First-principles data

MACE-MPA-0+D3(BJ) (machine-learned potential) gives ordered Hg0.2Mg0.8Se0.4Te0.6 (space group R3m) (-0.8% uniaxial strain along [11-20]) an average volume per atom of 31 Å³ per atom.
PET-OMat-S (machine-learned potential) predicts that ZnHgPbSe3 (space group P3m1) has an average volume per atom of 31 Å³ per atom.
r2SCAN+rVV10 gives TiAl2AuS5 (space group P21/m) an average volume per atom of 19 Å³ per atom.
r2SCAN gives ZnSc2N (space group P63/mmc) an average volume per atom of 16 Å³ per atom.